[revPBE] Na2CdGeO4 in Pmm2: unit cell volume (Z = 1) = 98.89 Å³
[r²SCAN] Na2GeO3 (sodium germanate) in Cmc2_1: unit cell volume = 329.8 Å³, number of atoms in the cell = 24
[r²SCAN+rVV10] AcNbO4 in I4_1/a: unit cell volume (24 atoms) = 362.6 Å³
[r²SCAN] PdCuSn6 in R-3: unit cell volume (hexagonal axes, Z = 3) = 572.2 Å³